Calculated properties

Li2MnGeO4 (Pmn21) | r2SCAN+U | unit cell volume (16 atoms): 178.1 Å³
CuKMgSe2 (No. 119) | r²SCAN | unit cell volume (10 atoms): 237.2 Å³
O8SiSm2W (No. 82) | r²SCAN | volume of the unit cell (24 atoms): 294.2 Å³
Ge3MoSe6 (No. 1) | r2SCAN+rVV10 | cell volume: 2017 Å³ | number of atoms in the cell: 80
Ga7P4Sb3 (No. 160) | PET-OMat-S (machine-learned potential) | cell volume (hexagonal axes): 1036 Å³ | number of formula units Z: 3
NbS3SeTe2W2 (No. 8) | r2SCAN+D3(BJ)-ATM | unit cell volume (18 atoms): 391.9 Å³ | volume per atom: 21.77 Å³
Cd2O3Zn (No. 9) | r2SCAN+D4 | volume of the unit cell (24 atoms): 347.2 Å³
AlCu2Ti (No. 194) | EAM (force field) | cell volume (Z = 2): 123.9 Å³
Cs4Hf5O12 (No. 164) | r2SCANh | volume of the conventional unit cell (21 atoms): 321.1 Å³
Ag2Rh2Sr5 (No. 64) | r²SCAN | cell volume: 1087 Å³ | number of formula units Z: 4
molybdenum(IV) oxide (MoO2) (No. 160) | r2SCAN+U+rVV10 | volume of the unit cell (hexagonal axes, Z = 3): 100.8 Å³
CeCl6K2Tl (No. 14) | r2SCAN+U | unit cell volume: 660.0 Å³ | number of formula units Z: 2
fluorite-type titanium(II) hydride | rev-vdW-DF2 | conventional cell volume: 85.19 Å³ | number of formula units Z: 4
fcc nickel | PBEsol | conventional cell volume (4 atoms): 41.45 Å³
Cs3NaS8W2 (No. 164) | HSE06+D3 | volume of the conventional unit cell (14 atoms): 422.4 Å³
FeMn2Pd3 (No. 65) | SevenNet-0 (machine-learned potential) (remark: doubtful: it relaxed to a cell whose proportions differ from the given one's by over 8%) | cell volume V: 158.2 Å³ | number of formula units Z: 2 | volume per atom: 13.19 Å³